DFT results

YTaF8 in P-1; r²SCAN+rVV10; average volume per atom 12.6 Å³/atom